Simulation summary

- As2BaPt (Cmcm): PBEsol maximum-to-minimum directional resistivity ratio 4.00, intrinsic (phonon-limited) resistivity along the easy transport direction at 300 K 22.62 uOhm cm, line resistivity at 8 nm linewidth and 300 K (square cross-section) 32.7 uOhm cm, Drude relaxation time at 300 K 9.2 fs, plasma frequency (PBEsol) 4.03 eV, resistivity due to phonon scattering at 77 K, calculated with Ziman's formula 6.29 uOhm cm